Simulation summary

When Ca₂Pt₄AgSn₃ (space group P4̄m2, No. 115) is calculated with r²SCAN, the density of states at the Fermi energy including spin-orbit interaction is 0.54 per eV per atom.

We ran r²SCAN on Ba2CaO3 (space group P-3m1) and found that its shear modulus of elasticity is 42.1 GPa, its Young's modulus is 108 GPa, its lateral contraction ratio ν is 0.29, its mass density is 5.39 g/cm³, its incompressibility K is 83.8 GPa and its universal anisotropy is 0.11.

We ran HSE on C₃HF₆KO₄S₂ (space group C2/c, No. 15) and found that its calculated E_gap is 6.6 eV.

When Ta₂Zn₃Al₃ (space group Pmmm, No. 47) is calculated with r²SCAN, the Ta 5d partial density of states at the Fermi level per eV per Ta atom is 0.73, the Zn 3d partial density of states at the Fermi level per eV per Zn atom is 0.014 and the Al 3p partial density of states at the Fermi level per eV per Al atom is 0.16.

When YbFe₂O₄ (space group C2/m, No. 12) is calculated with r2SCAN+U, the ρλ product along the least favorable axis is 631 ×10⁻¹⁶ Ω m².

When LaRh(BO₃)₂ (space group R3̄, No. 148) is calculated with r²SCAN, the elastic stiffness constant C11 is 287 GPa, the elastic stiffness constant C12 is 140 GPa, the elastic stiffness constant C13 is 126 GPa, the elastic stiffness constant C33 is 174 GPa, the elastic stiffness constant C44 is 48.3 GPa and the elastic stiffness constant C14 is 32.6 GPa.

When SrCuF₄ (space group Cmc2₁, No. 36) is calculated with r²SCAN, the pressure derivative of the band gap is -37.3 meV/GPa, the calculated band gap volume deformation potential is 2.60 eV, the calculated volume deformation potential of the minimum direct band gap is 2.29 eV, the logarithmic volume derivative of the magnetic moment is 0.07 and the incompressibility K is 69.6 GPa.

When Hf₁₇.₃Zr₁₀Y₇.₃O₆₅.₅ glass is calculated with r2SCAN+rVV10 (remark: a learned potential made the glass; this method failed its lab check; its conductivities tend to be low), the Allen-Feldman thermal conductivity at 300 K is 0.874 W/m-K and the thermal diffusivity α at 300 K is 0.352 mm²/s.

We ran r²SCAN on RhNiCuSn (space group F-43m) and found that its mass density is 10.28 g/cm³, its mean NN distance is 2.622 angstrom, its lattice parameter along the a axis is 6.056 angstrom and its mean Sn-site bond distance (CN = 8) is 2.622 angstrom.

We ran r2SCAN+rVV10 on Cs₄Os₂OCl₁₀ (space group Pbca, No. 61) and found that its mh* (∥ b) is 23 m₀, its hole effective mass along a is 27 m₀ and its mh* along c is 40 m₀.

When Sr₂CuNiCoFeN₄ (space group P2, No. 3) is calculated with r²SCAN, the net spin moment is 0.1 μ_B/atom.

When La₄RhPd₃ (space group Pmm2, No. 25) is calculated with r²SCAN, the palladium 4d occupation number per atom is 9.2 and the DOS-weighted average of E − EF over occupied Pd 4d states is -3.40 eV.

We ran r2SCAN+rVV10 on amorphous As38Ge32Te30 (remark: a learned potential made the glass) and found that its harmonic vibrational heat capacity per unit mass at 100 K is 0.198 J/(g K), its harmonic vibrational heat capacity per unit mass at 150 K is 0.234 J/(g K), its harmonic vibrational heat capacity per unit mass at 200 K is 0.251 J/(g K), its harmonic vibrational heat capacity per unit mass at 250 K is 0.260 J/(g K), its harmonic vibrational heat capacity per unit mass at 300 K is 0.265 J/(g K) and its harmonic vibrational heat capacity per unit mass at 400 K is 0.270 J/(g K).

We ran r²SCAN on MnCu4Al (space group Cmmm) and found that its logarithmic volume derivative of the magnetic moment is 0.41 and its incompressibility K is 141 GPa.

When Tl₂ReI₂Cl₄ (space group C2/m, No. 12) is calculated with r2SCAN+rVV10 shifted to the HSE06 gap, the calculated absorption edge offset above Eg is 0.16 eV, the direct optical absorption onset E_onset at 10 μm⁻¹ is 2.84 eV, the direct optical absorption coefficient α at λ = 589 nm is 0.00 per μm and the photovoltaic efficiency limit of a 0.5 μm film from direct optical transitions is 11.2 %.

When NbVIr2Ge2 (space group Pm) is calculated with r2SCAN shifted to the HSE06 gap, the calculated absorption edge offset above Eg is 0.71 eV, the direct optical absorption onset E_onset at 10 μm⁻¹ is 2.11 eV, the direct optical absorption coefficient α at λ = 589 nm is 9.8 per μm and the photovoltaic efficiency limit of a 0.5 μm film from direct optical transitions is 15.8 %.